Ga1 La2 Zn2 in C2/m
functional: r2SCAN meta-GGA
saturation magnetisation μ_0M_s: 0.057 T
spin polarization at the Fermi level: -14 %